DFT results

Crystal  Functional  Remark  n-type Schottky barrier [eV]  p-type Schottky barrier [eV]  experiment
Au(111) [Fm-3m]/AlSb(111)A [F-43m], lattice match 2  r²SCAN+rVV10 with HSE06 band edges  this method failed a lab check: a barrier's change between two metals on one substrate  0.949  0.605  Au on AlSb: Schottky barrier for electrons 1.08 eV (n-type), Schottky barrier for holes 0.55 eV (interface Fermi level relative to valence band maximum)